Calculations on hexagonal Li₃Ta₇O₁₉ (space group P6₃/m) with r2SCAN meta-GGA yield a volume of the conventional unit cell (Z = 2) of 672.2 Å³.
Calculations on rhombohedral InVF₃ (space group R-3) with r2SCAN meta-GGA yield a volume of the conventional unit cell (hexagonal axes, Z = 6) of 516.0 Å³.
With DFT-LDA, we obtain for tetragonal VMo₂ (space group I4/mmm) a volume of the conventional unit cell (Z = 2) of 84.82 Å³.
With PET-MAD-S 1.6+D3(BJ) (machine-learned potential), we obtain for orthorhombic Sn₂NBr (space group Pmn2₁) a volume of the conventional unit cell (8 atoms) of 181.1 Å³.
Calculations on orthorhombic ZrS₅ (space group Cmcm) with r2SCAN+D3(BJ) yield a volume of the conventional unit cell of 532.7 Å³, a number of formula units Z of 4 and a volume per atom of 22.20 Å³.
Calculations on tetragonal PbAl₂ZrO₆ (space group P4/mmm) with PW91 yield a volume of the conventional unit cell of 104.9 Å³, a number of atoms in the cell of 10 and a volume per atom of 10.49 Å³.
With r2SCAN meta-GGA, we obtain for Lu4Si3GeO14 (space group Pm) a volume of the conventional unit cell of 275.0 Å³, a number of atoms in the cell of 22 and a volume per atom of 12.50 Å³.
Calculations on CsPd3Pb5 (space group P6/mmm) with r2SCAN meta-GGA yield a volume of the conventional unit cell of 272.5 Å³ and a number of atoms in the cell of 9.
With PET-MAD-S 1.6 (machine-learned potential), we obtain for Ta2NbN3 (space group P-62c) a volume of the conventional unit cell (12 atoms) of 137.9 Å³.
With r2SCAN meta-GGA, we obtain for hexagonal KCu₂Si (space group P6₃/mmc) a volume of the conventional unit cell (8 atoms) of 173.1 Å³.
With DFT (PBEsol), we obtain for TaNbMo6 (space group P4/mmm) a volume of the conventional unit cell (8 atoms) of 126.4 Å³.
Calculations on orthorhombic CsCdAuTe₂ (space group Cccm) with r2SCANh yield a volume of the conventional unit cell (20 atoms) of 748.6 Å³.
With r2SCAN+D4, we obtain for triclinic SbAsClF₇ (space group P-1) a volume of the conventional unit cell (20 atoms) of 342.6 Å³.
With DFT (PBEsol), we obtain for ferroelectric orthorhombic hafnium(IV) oxide a volume of the conventional unit cell (Z = 4) of 130.6 Å³.
With LC-ωPBE, we obtain for HgMg5Se4Te2 (space group P3m1) a volume of the conventional unit cell of 337.6 Å³ and a number of formula units Z of 1.
Calculations on hexagonal LuNi₃Ga₂ (space group P-62m) with DFT (PBE) yield a volume of the conventional unit cell of 265.3 Å³ and a number of formula units Z of 3.
With HSEsol, we obtain for stannite Cu2ZnSiTe4 (space group I-42m) a volume of the conventional unit cell (Z = 2) of 415.5 Å³.
Calculations on C15 ScAl₂ (space group Fd-3m) with CHGNet 0.3.0 (machine-learned potential) yield a volume of the conventional unit cell (24 atoms) of 434.5 Å³.
Calculations on tetragonal GdCoPb₅ (space group P4/mmm) with r2SCAN meta-GGA yield a volume of the conventional unit cell (7 atoms) of 185.9 Å³.
With r2SCAN meta-GGA, we obtain for monoclinic Lu₂Hf₄O₁₁ (space group Cm) a volume of the conventional unit cell (34 atoms) of 403.2 Å³.
With MACE-MPA-0 (machine-learned potential), we obtain for FeTi2S4 (space group C2/m) a volume of the conventional unit cell (Z = 2) of 221.2 Å³.
Calculations on tetragonal Li₂YP₂ (space group I4/mmm) with r2SCAN meta-GGA yield a volume of the conventional unit cell of 164.3 Å³ and a number of atoms in the cell of 10.
With DFT (PBE), we obtain for orthorhombic SnSi₂ (space group Imm2) a volume of the conventional unit cell of 301.8 Å³ and a number of atoms in the cell of 12.
With DFT (PBEsol), we obtain for L12 Fe3Al (space group Pm-3m) a volume of the conventional unit cell of 46.61 Å³ and a number of formula units Z of 1.
With HSE06 hybrid DFT, we obtain for tetragonal AgCa₂YS₄ (space group I4/mmm) a volume of the conventional unit cell (16 atoms) of 358.9 Å³.
With DFT (PBEsol), we obtain for rhombohedral Si₂CGe (space group R3m) a volume of the conventional unit cell (hexagonal axes) of 355.7 Å³ and a number of formula units Z of 6.
With r2SCAN meta-GGA, we obtain for MnPd2As (space group Fm-3m) a volume of the conventional unit cell of 244.6 Å³ and a number of formula units Z of 4.
Calculations on LuNiGa2 (space group Cmcm) with DFT (PBEsol) yield a volume of the conventional unit cell of 255.8 Å³ and a number of formula units Z of 4.
With SG4, we obtain for Rb2InBi (space group Cmcm) a volume of the conventional unit cell (Z = 4) of 646.9 Å³ and a volume per atom of 40.43 Å³.
With r2SCAN meta-GGA, we obtain for tetragonal SrPd₂P₂ (space group I4/mmm) a volume of the conventional unit cell of 176.4 Å³ and a number of atoms in the cell of 10.
With DFT (PBEsol), we obtain for rhombohedral ScNbC₂ (space group R-3m) a volume of the conventional unit cell (hexagonal axes) of 137.7 Å³, a number of atoms in the cell of 12 and a volume per atom of 11.48 Å³.
Calculations on CdZnAsCl (space group R3m) with PBE+D3(BJ) yield a volume of the conventional unit cell (hexagonal axes) of 322.8 Å³ and a number of atoms in the cell of 12.